DFT (PBEsol) gives HfY2LaO in P4/mmm a unit cell volume of 112.8 Å³, a number of formula units Z of 1 and a volume per atom of 22.56 Å³.

PET-OMat-S (machine-learned potential) predicts that GaNi2Cu2Zr in Imm2 has a unit cell volume of 162.1 Å³, a number of formula units Z of 2 and a volume per atom of 13.51 Å³.

DFT (r2SCAN) gives Zn2(NH2)F3 in P21/m a unit cell volume (Z = 2) of 171.5 Å³.

DFT (r2SCAN) gives SnBa2S4 in Pnma a unit cell volume (28 atoms) of 836.9 Å³.

SevenNet-0 (machine-learned potential) gives ScYSi2O7 in C2 a unit cell volume of 275.5 Å³ and a number of atoms in the cell of 22.

DFT (r2SCAN) predicts that GaLa3Br3 in Pm-3m has a unit cell volume of 231.1 Å³, a number of formula units Z of 1 and a volume per atom of 33.01 Å³.

DFT (r2SCAN) predicts that ZnCa2N2 in I4/mmm has a unit cell volume (10 atoms) of 159.5 Å³.

rev-vdW-DF2 gives Bi2SeS3 in Cm a unit cell volume of 595.5 Å³ and a number of formula units Z of 4.

r2SCAN+U predicts that monoclinic FeAsO4 has a unit cell volume (24 atoms) of 301.0 Å³ and a volume per atom of 12.54 Å³.

DFT (PBEsol) gives TlAsTe2 in R-3m (remark: doubtful: it relaxed to a cell whose proportions differ from the given one's by over 8%) a unit cell volume (hexagonal axes, Z = 3) of 353.0 Å³.

DFT (r2SCAN) gives Na2CN2 in C2/m a unit cell volume (Z = 2) of 127.8 Å³.

DFT (r2SCAN) gives VTi2Li2N5 in P-3m1 a unit cell volume (Z = 1) of 95.10 Å³.

r2SCAN+rVV10 predicts that LiCa2CuSb4 in I-4m2 has a unit cell volume (16 atoms) of 386.4 Å³.

r2SCAN+U predicts that MgNiP2O7 in P-1 has a unit cell volume of 240.7 Å³, a number of atoms in the cell of 22 and a volume per atom of 10.94 Å³.

vdW-DF-cx gives 3R-WSe2 in R3m a unit cell volume (hexagonal axes, Z = 3) of 182.1 Å³.

rev-vdW-DF2 predicts that HfSi2C3 in P3m1 has a unit cell volume (6 atoms) of 69.50 Å³.

DFT (r2SCAN) gives TcMo3C2 in P2_1 a unit cell volume of 146.5 Å³, a number of formula units Z of 2 and a volume per atom of 12.21 Å³.

DFT (LDA) predicts that TaSiC2 in P3m1 has a unit cell volume of 47.75 Å³ and a number of formula units Z of 1.

DFT (PBEsol) gives Cr3Pd in Pm-3n a unit cell volume of 97.18 Å³ and a number of formula units Z of 2.

SevenNet-0 (machine-learned potential) predicts that KLiAl2Si2 in P4mm has a unit cell volume of 140.8 Å³ and a number of formula units Z of 1.

vdW-DF-C09 predicts that PdSe2 in P6_3/mmc has a unit cell volume of 121.8 Å³ and a number of formula units Z of 2.

DFT (r2SCAN) predicts that Fe2Ac3Ge6 in P-4m2 has a unit cell volume (11 atoms) of 252.0 Å³.

DFT (PBEsol) gives Co9WVTi in R3m a unit cell volume (hexagonal axes, Z = 3) of 390.0 Å³ and a volume per atom of 10.83 Å³.

MACE-MPA-0 (machine-learned potential) gives Ti2BaN3 in Immm a unit cell volume of 165.2 Å³ and a number of formula units Z of 2.

MEAM (force field) gives Fe5Mn3 in Im-3m a unit cell volume (16 atoms) of 191.0 Å³.

PET-MAD-S 1.6 (machine-learned potential) gives Ge3Si in Pmma a unit cell volume (8 atoms) of 176.9 Å³ and a volume per atom of 22.12 Å³.

r2SCAN+rVV10 predicts that Si3S4 in C2 has a unit cell volume of 3326 Å³ and a number of formula units Z of 22.

PET-MAD-S 1.6 (machine-learned potential) predicts that Cd2Mg2TeS3 in Pm has a unit cell volume of 220.5 Å³, a number of formula units Z of 1 and a volume per atom of 27.56 Å³.

DFT (PBE) gives Pt2FeMn in I-4m2 a unit cell volume (8 atoms) of 115.1 Å³.

DFT (r2SCAN) predicts that Re2MoHf in Fm-3m has a unit cell volume of 258.2 Å³ and a number of atoms in the cell of 16.

r2SCAN+rVV10 gives Ti4LiN4 in I4/m a unit cell volume of 187.9 Å³ and a number of atoms in the cell of 18.

DFT (LDA) predicts that Ir2Au2Ga3Al3 in Pm has a unit cell volume (10 atoms) of 161.0 Å³.